DFT results

crystal, symmetry, system, functional, remark, electronic heat capacity coefficient γ [mJ/(mol K²)]
Sr4Ni3P, Pmm2, -, PBEsol+DMFT, -, 13.280
TiIrCuAl₅, No. 156, -, PBEsol+DMFT, -, 6.680
WMoRuNi, No. 25, -, PBEsol+DMFT, -, 10.176
Ag₃CuRu₂, No. 38, (001)-plane biaxial strain: +1.5%, PBEsol+DMFT, -, 45.762
SrNiCu₂, No. 166, -, PBEsol+DMFT, -, 5.636
HfPtNiGa, P-6m2, -, PBEsol+DMFT, -, 5.620
SrRh₂B₂, No. 70, -, PBEsol+DMFT, -, 2.275
Zr₂MoGe₂, No. 127, (100)-plane biaxial strain: +2%, PBEsol+DMFT, -, 3.590
RePtFe₂, No. 12, -, PBEsol+DMFT, not the ground state, 19.684
ScV₂B₆, No. 194, -, PBEsol+DMFT, -, 6.408
Mg₃RhGa₂, No. 71, uniaxial [100] strain of +2%, PBEsol+DMFT, -, 6.576
Co₃PtNi₂, No. 156, -, PBEsol+DMFT, -, 97.02
W₂IrNi, No. 25, -, PBEsol+DMFT, -, 6.540
TiAg, No. 164, 2:2 superlattice, PBEsol+DMFT, -, 4.824
ScIrCoIn (110) surface, No. 216, 4.4 Å thick, PBEsol+DMFT, -, 29.492
Ti6RhCu, I4/mmm, -, PBEsol+DMFT, -, 25.960